amorphous Si65Al21B14 oxynitride with 53% N was studied in r²SCAN with HSE06's shift (remark: a learned potential made the glass), where its calculated Tauc gap equals 5.196 eV and its refractive index at 633 nm equals 1.796.

amorphous Ta26.5Sc2.9O70.6 was studied in r²SCAN with HSE06's shift (remark: a learned potential made the glass), where its calculated Tauc gap equals 4.643 eV and its refractive index at 633 nm equals 2.115.

amorphous La24.7Hf8.2Ti4.5O62.5 was studied in r²SCAN with HSE06's shift (remark: a learned potential made the glass), where its calculated Tauc gap equals 4.687 eV and its refractive index at 633 nm equals 2.089.

Within r²SCAN with HSE06's shift, amorphous Zr81Ta19 oxide (remark: a learned potential made the glass) is found to have a calculated Tauc gap of 4.906 eV and a refractive index at 633 nm of 2.199.

Within r²SCAN with HSE06's shift, amorphous In23.2W7.4Zn6.3O63.2 (remark: a learned potential made the glass) is found to have a calculated Tauc gap of 3.158 eV and a refractive index at 633 nm of 2.114.

amorphous Ge26Se74 was studied in r²SCAN with HSE06's shift (remark: a learned potential made the glass; this method failed a lab check: Tauc gap, between like materials), where its calculated Tauc gap equals 1.791 eV.

Within r²SCAN with HSE06's shift, amorphous Si25.7Sr11.5O62.8 (remark: a learned potential made the glass) is found to have a calculated Tauc gap of 6.153 eV and a refractive index at 633 nm of 1.575.

Within r²SCAN with HSE06's shift, amorphous Ta13.4Hf11.2Si6.5O68.9 (remark: a learned potential made the glass) is found to have a calculated Tauc gap of 4.905 eV and a refractive index at 633 nm of 1.960.

amorphous Ti21.7Sc13.9O64.3 was studied in r²SCAN with HSE06's shift (remark: a learned potential made the glass), where its calculated Tauc gap equals 4.206 eV and its refractive index at 633 nm equals 2.317.

Within r²SCAN with HSE06's shift, amorphous Nb6.8Hf3.9Te21.6O67.8 (remark: a learned potential made the glass) is found to have a calculated Tauc gap of 3.662 eV and a refractive index at 633 nm of 2.163.

Within r²SCAN with HSE06's shift, amorphous Ta26.8Hf2O71.1 (remark: a learned potential made the glass) is found to have a calculated Tauc gap of 4.694 eV and a refractive index at 633 nm of 2.121.

Within r²SCAN with HSE06's shift, amorphous Si64Al36 oxynitride with 52% N (remark: a learned potential made the glass) is found to have a calculated Tauc gap of 5.031 eV and a refractive index at 633 nm of 1.823.

Within r²SCAN with HSE06's shift, amorphous GaGeTe (atomic ratio Ga:Ge:Te = 12:24:64) (remark: a learned potential made the glass; this method failed a lab check: Tauc gap, between like materials) is found to have a calculated Tauc gap of 0.605 eV.

Within r²SCAN with HSE06's shift, amorphous Al19.4B12.6Si10.1O37N20.8 (remark: a learned potential made the glass) is found to have a calculated Tauc gap of 5.155 eV and a refractive index at 633 nm of 1.725.

amorphous In6Se94 was studied in r²SCAN with HSE06's shift (remark: a learned potential made the glass; this method failed a lab check: Tauc gap, between like materials), where its calculated Tauc gap equals 1.345 eV.

Within r²SCAN with HSE06's shift, amorphous GeSbTeSe (atomic ratio Ge:Sb:Te:Se = 27:29:36:8) (remark: a learned potential made the glass; this method failed a lab check: Tauc gap, between like materials) is found to have a calculated Tauc gap of 0.336 eV.

amorphous Hf17.4W9.1La2.4Ta1.5O69.6 was studied in r²SCAN with HSE06's shift (remark: a learned potential made the glass), where its calculated Tauc gap equals 4.338 eV and its refractive index at 633 nm equals 2.036.

amorphous Zr23Si10.3O66.7 was studied in r²SCAN with HSE06's shift (remark: a learned potential made the glass), where its calculated Tauc gap equals 5.287 eV and its refractive index at 633 nm equals 1.984.

amorphous Al0.4B0.29Si0.26Zr0.05O1.66 was studied in r²SCAN with HSE06's shift (remark: a learned potential made the glass), where its calculated Tauc gap equals 6.170 eV and its refractive index at 633 nm equals 1.580.

Within r²SCAN with HSE06's shift, amorphous Al79Si12B9 oxide (remark: a learned potential made the glass) is found to have a calculated Tauc gap of 5.963 eV and a refractive index at 633 nm of 1.651.

amorphous GeAsTe (atomic ratio Ge:As:Te = 32:24:44) was studied in r²SCAN with HSE06's shift (remark: a learned potential made the glass; this method failed a lab check: Tauc gap, between like materials), where its calculated Tauc gap equals 0.524 eV.

amorphous Sn26.9Hf5In1.7O66.4 was studied in r²SCAN with HSE06's shift (remark: a learned potential made the glass), where its calculated Tauc gap equals 2.689 eV and its refractive index at 633 nm equals 2.075.

amorphous InSbTe (atomic ratio In:Sb:Te = 19:8:73) was studied in r²SCAN with HSE06's shift (remark: a learned potential made the glass; this method failed a lab check: Tauc gap, between like materials), where its calculated Tauc gap equals 0.735 eV.

Within r²SCAN with HSE06's shift, amorphous Si28.8Ba6.8O64.4 (remark: a learned potential made the glass) is found to have a calculated Tauc gap of 6.479 eV and a refractive index at 633 nm of 1.538.

Within r²SCAN with HSE06's shift, amorphous As38Ge32Se30 (remark: a learned potential made the glass; this method failed a lab check: Tauc gap, between like materials) is found to have a calculated Tauc gap of 0.944 eV.

amorphous Si20S80 was studied in r²SCAN with HSE06's shift (remark: a learned potential made the glass; this method failed a lab check: Tauc gap, between like materials), where its calculated Tauc gap equals 2.638 eV.

amorphous Zr24Si9.3O66.7 was studied in r²SCAN with HSE06's shift (remark: a learned potential made the glass), where its calculated Tauc gap equals 5.250 eV and its refractive index at 633 nm equals 1.985.

Within r²SCAN with HSE06's shift, amorphous Al61Ti17Zr15Si7 oxide (remark: a learned potential made the glass) is found to have a calculated Tauc gap of 4.526 eV and a refractive index at 633 nm of 1.890.

amorphous Ta15.4Ti15.4O69.2 was studied in r²SCAN with HSE06's shift (remark: a learned potential made the glass), where its calculated Tauc gap equals 4.16 eV and its refractive index at 633 nm equals 2.276.

Within r²SCAN with HSE06's shift, amorphous Zn15.1Sn9.2W7.4Ga5.1O63.2 (remark: a learned potential made the glass) is found to have a calculated Tauc gap of 3.485 eV and a refractive index at 633 nm of 1.978.

Within r²SCAN with HSE06's shift, amorphous GeSeS (atomic ratio Ge:Se:S = 40:26:34) (remark: a learned potential made the glass; this method failed a lab check: Tauc gap, between like materials) is found to have a calculated Tauc gap of 1.597 eV.

Within r²SCAN with HSE06's shift, amorphous Al24.8Zr13.7Si2.9O35.2N23.4 (remark: a learned potential made the glass) is found to have a calculated Tauc gap of 3.811 eV and a refractive index at 633 nm of 2.106.